Rb₂HgAuI₆ (C2/m, monoclinic)
functional: r2SCAN+rVV10 shifted to the HSE06 gap
calculated E_onset − Eg: 0.13 eV
photon energy at which the direct absorption coefficient reaches 10 μm⁻¹: 0.80 eV
direct optical absorption coefficient α at λ = 589 nm: 19 per μm
ideal solar cell efficiency η (thickness L = 0.5 μm, direct absorption): 13.1 %

FrPbBiCl6 (P312)
functional: r2SCAN+rVV10
formation enthalpy: -1.52 eV/atom

D03 Mg3Y (Fm-3m)
functional: PET-OMAD-S (machine-learned potential)
VRH shear modulus G: 23.36 GPa
E_VRH: 58.40 GPa
C11: 52.91 GPa
C12: 31.94 GPa
C44: 39.61 GPa
Poisson's ratio from the Hill-averaged bulk and shear moduli: 0.250

defect chalcopyrite CoGa₂S₄, UUD spin structure
functional: HSE06
magnetic moment: 0.14 μB/atom

Nb₆RuPd (Pm3̄, cubic)
functional: r2SCAN
smallest niobium–niobium separation d_min: 2.55 Å
minimum niobium–ruthenium bond distance d_min: 2.88 Å
minimum niobium–palladium bond distance d_min: 2.89 Å

Pd₆GeBi (P4/mmm, tetragonal)
functional: r2SCAN
C_abs/V of a small sphere in water (400–700 nm): 11 μm²/μm³
C_abs/V of a small sphere in water (700–1350 nm): 2.7 μm²/μm³

Ta3SBr7 (Cm), at 600 K
functional: r2SCAN+rVV10
median phonon mean free path for heat conduction: 27 nm
median phonon group velocity (heat-carrying modes): 2.1 km/s
median τ of heat-carrying phonons: 12 ps

Na₅Cd₁₂In₁₂ (I4̄3m, cubic)
functional: r2SCAN
intermediate-to-maximum principal plasma frequency ratio: 1
flat-surface solar absorptance: 18 %
daylight transmittance at a film thickness of 10 nm: 16 %
plasmonic FOM (−Re ε/Im ε) at 250 nm: 3.39
250 nm reflectivity: 81 %
250 nm reflectivity contrast between light polarizations: 0 points